{"compound": "vacancy-ordered double perovskite Cs2HfI6", "method": "RPBE", "cell volume [Å³]": 2032, "number of atoms in the cell": 36, "volume per atom [Å³]": 56.44}
{"compound": "SnGe5", "space_group": "Imm2, #44", "method": "WC", "cell volume [Å³]": 297.0, "number of formula units Z": 2}
{"compound": "Zn3Cd5S8", "space_group": "Pm, #6", "method": "DFT-r2SCAN", "unit cell volume [Å³]": 369.3, "number of atoms in the cell": 16, "volume per atom [Å³]": 23.08}
{"compound": "PtPdSe2S2", "space_group": "P2_1/c, #14", "method": "PET-MAD-S 1.6 (machine-learned potential)", "cell volume V [Å³]": 269.4, "number of formula units Z": 2}
{"compound": "AgCuAl2S4", "space_group": "I-42m, #121", "method": "DFT-PBEsol", "unit cell volume (16 atoms) [Å³]": 308.9}
{"compound": "CrRu3Ga2", "space_group": "P-3m1, #164", "method": "DFT-r2SCAN", "conventional cell volume (Z = 1) [Å³]": 80.76, "volume per atom [Å³]": 13.46}
{"compound": "CdHg2Te3", "space_group": "P3m1, #156", "method": "DFT-r2SCAN", "volume of the conventional unit cell (Z = 1) [Å³]": 212.2}
{"compound": "HfMo2Sn", "space_group": "P2_1/m, #11", "method": "DFT-PBEsol", "conventional cell volume (8 atoms) [Å³]": 145.9}
{"compound": "RbAgGaF6", "space_group": "C2", "method": "SevenNet-0 (machine-learned potential)", "remark": "doubtful", "volume of the conventional unit cell (18 atoms) [Å³]": 334.1}
{"compound": "YGa2", "space_group": "P6/mmm", "method": "PET-OMAD-S (machine-learned potential)", "unit cell volume (3 atoms) [Å³]": 60.53}
{"compound": "CaCdF2Cl2", "space_group": "P2/m, #10", "method": "HSE06+D3(BJ)", "remark": "doubtful: this method may have relaxed the cell to another structure than the given one", "unit cell volume (Z = 2) [Å³]": 237.0}
{"compound": "Y4SbBi3", "space_group": "Pm-3m, #221", "method": "PET-OMAD-S+D3(BJ) (machine-learned potential)", "cell volume (Z = 1) [Å³]": 228.7}
{"compound": "FePS3", "space_group": "C2/m", "method": "rev-vdW-DF2", "remark": "not the ground state", "unit cell volume [Å³]": 376.0, "number of formula units Z": 4}
{"compound": "GaAl3PSb2As", "space_group": "Pm, #6", "method": "PBE+D4", "unit-cell volume [Å³]": 201.0, "number of formula units Z": 1}
{"compound": "AlSb", "space_group": "F-43m", "method": "SOGGA11", "cell volume (8 atoms) [Å³]": 235.4, "volume per atom [Å³]": 29.43}
{"compound": "Na2ZnO2", "space_group": "Ibam", "method": "DFT-r2SCAN", "unit cell volume [Å³]": 261.3, "number of atoms in the cell": 20}
{"compound": "K2TaNbO6", "space_group": "P4/mmm, #123", "method": "DFT-PBEsol", "conventional cell volume [Å³]": 126.7, "number of formula units Z": 1}
{"compound": "Nb6As5P", "space_group": "P-62m, #189", "method": "SCAN", "volume of the unit cell (Z = 1) [Å³]": 207.2}
{"compound": "Zn6STeSe4", "space_group": "C2/m, #12", "method": "DFT-PBEsol", "volume of the conventional unit cell [Å³]": 448.7, "number of atoms in the cell": 24, "volume per atom [Å³]": 18.69}
{"compound": "FePtB2", "space_group": "Pmc2_1, #26", "method": "DFT-PBEsol", "unit cell volume (Z = 2) [Å³]": 72.73, "volume per atom [Å³]": 9.091}
{"compound": "YLuSi2O7", "space_group": "C2", "method": "DFT-PBE", "unit-cell volume (Z = 2) [Å³]": 288.0}
{"compound": "RbNaCdF6", "space_group": "P312, #149", "method": "CHGNet 0.3.0 (machine-learned potential)", "unit cell volume [Å³]": 178.3, "number of formula units Z": 1, "volume per atom [Å³]": 19.81}
{"compound": "Pb3Ti2S7", "space_group": "I4/mmm, #139", "method": "DFT-PBEsol", "cell volume V [Å³]": 524.7, "number of formula units Z": 2}
{"compound": "TiOsIr2", "space_group": "P4/mmm, #123", "method": "DFT-r2SCAN", "unit-cell volume [Å³]": 57.20, "number of formula units Z": 1}
{"compound": "Nb6WSi", "space_group": "Pm-3", "method": "SevenNet-0 (machine-learned potential)", "unit cell volume [Å³]": 140.3, "number of formula units Z": 1}
{"compound": "Bi2NiO6", "space_group": "P4_2/mnm, #136", "method": "r2SCANh", "unit-cell volume (Z = 2) [Å³]": 223.0}
{"compound": "MgTe", "space_group": "Fm-3m", "method": "r2SCAN+D3(BJ)", "volume of the conventional unit cell (8 atoms) [Å³]": 205.5}
{"compound": "LiAgI2", "space_group": "R-3m", "method": "r2SCAN+rVV10", "cell volume V (hexagonal axes, Z = 3) [Å³]": 329.3, "volume per atom [Å³]": 27.44}
{"compound": "SrAu2AgZn2", "space_group": "P-3m1, #164", "method": "DFT-PBEsol", "cell volume [Å³]": 120.2, "number of atoms in the cell": 6}
{"compound": "TiVO4", "space_group": "P-42_1m, #113", "method": "PET-OMat-S (machine-learned potential)", "unit cell volume (12 atoms) [Å³]": 126.0, "volume per atom [Å³]": 10.50}
{"compound": "InGeSi", "space_group": "I4_1md, #109", "method": "DFT-r2SCAN", "cell volume V (Z = 4) [Å³]": 304.4, "volume per atom [Å³]": 25.37}
{"compound": "otavite (CdCO3)", "method": "DFT-r2SCAN", "unit cell volume (hexagonal axes) [Å³]": 344.7, "number of atoms in the cell": 30}